DFT results

NiAl(110) in contact with AlPO$_{4}$(10$\bar{1}$2); r2SCAN+rVV10; spacing 2.23 Å
Ag(001) on YTaO4(−111) (M′-fergusonite structure); r2SCAN+rVV10; spacing 2.18 Å
Na(110) on ZrSi2(001) (C49 structure); r2SCAN+rVV10; spacing 2.39 Å
Cr(110) on HfO2(100) (polar orthorhombic hafnia structure); r2SCAN+rVV10; spacing 1.54 Å
Mg(0001) in contact with YF$_{3}$(111); r2SCAN+rVV10; spacing 2.00 Å
Cu(111) on SnO(001) (litharge structure); r2SCAN+rVV10; spacing 2.29 Å